According to r²SCAN shifted to the HSE06 gap, K₂LiFeH₆ [P3̄m1, no. 164] has an ordinary index n_o at 589 nm (E ⊥ c) of 1.66 and a n (E ∥ c, λ = 589 nm) of 1.72. According to r²SCAN+U, NiCr₂ZrO₆ [Pna2₁, no. 33] has an E_form of -2.46 eV atom⁻¹. At the r²SCAN+rVV10 level, cubic CdS(100) covered by V₃B₄(001) (remark: this method failed a lab check: work of separation) shows an ideal work of separation of 2.64 J m⁻². At the DFT (r2SCAN) level, Nb2V3Mn [P63/mmc] shows an electric field gradient V_zz at Nb of -0.94 ×10²¹ V/m², a Nb quadrupolar asymmetry parameter η_Q of 0.08, an absolute value of eQV_zz/h at the niobium nucleus of 7.28 MHz, a highest-frequency Nb NQR line of 1.21 MHz, an electric field gradient V_zz at V of -0.51 ×10²¹ V/m² and a V quadrupolar asymmetry parameter η_Q of 0.75. According to r²SCAN with hybrid band edges, Si₀.₆Ga₀.₄O₁.₈ on Si (remark: a learned potential made the glass; this method failed its lab check) has a conduction band offset (Si₀.₆Ga₀.₄O₁.₈ relative to Si) of 1.903 eV and a valence band offset (hole barrier) of 4.294 eV. Experimentally, GeS2 (amorphous) has an optical gap of 3.07 eV (298 K, Tauc gap). According to evGW0@r²SCAN, GeS2 [I-42d] has a theoretical band-gap energy of 4.44 eV. At the DFT-PBEsol level, Fe₅PtCoNi₃ [P4mm, no. 99] (-1.6% biaxial strain in the (001) plane) shows an atomic volume of 11.2 Å3/atom. At the MACE-MPA-0 (machine-learned potential) level, an arsenic-for-germanium substitution in GaGe₂Bi [I4̄2d, no. 122] (1 in 16) shows a substitution energy E_sub of -0.29 eV. According to r²SCAN+rVV10, amorphous Zr–Ti–Y–O (19.7 at.% Zr, 7.6 at.% Ti, 7.3 at.% Y and 65.5 at.% O) (remark: a learned potential made the glass) has a density of 5.12 g/cm^3. According to DFT (r2SCAN), barium cuprate (BaCuO₂) [Cmcm, no. 63] (at 300 K) has a cubic-to-harmonic force ratio in percent at classical thermal displacements of 20, a % of heat-carrying phonon scattering from 4ph processes of 6 and an off-diagonal contribution to lattice thermal conductivity in percent of 3. According to hybrid DFT (HSE06), TaNiGe₂ [P4/mmm, no. 123] has a density of electronic states g(E) within roughly 0.2 eV on either side of the Fermi level of 0.681 states/eV per atom and a Fermi velocity averaged over the Fermi surface of 3.493 10⁵ m/s. At the DFT (r2SCAN) level, Mg in place of Ga at the interface of Pd(001) on GaN(0001) (1.42×10¹⁴ per cm²) (remark: the cell has a built-in field; a lone dopant may differ; an idealized interface; this method failed its lab check on Si and Ge) shows a Schottky barrier height for electrons of 1.48 eV and a hole barrier height of 0.87 eV. At the DFT (r2SCAN) level, AgCrUS₄ [Imma, no. 74] shows an occupied U 5f band centre relative to E_F of -1.03 eV, an occupation n_3p per S atom of 4.6 and an occupied S 3p band centre relative to E_F of -3.67 eV. According to hybrid DFT (HSE06), RbKGeF₆ [P312, no. 149] has an E_form of -2.85 eV atom⁻¹. According to r²SCAN+U, ZnNpF₆ [Fm3̄m, no. 225] has an average Zn Bader charge of 1.58 e, an average Np Bader charge of 2.84 e and an average F Bader charge of -0.74 e. At the sX-LDA level, InGa₂AlSb₄ [I4̄2m, no. 121] shows a theoretical minimum vertical band gap of 0.709 eV and an orientationally averaged effective hole mass (harmonic average) of 0.113 m₀.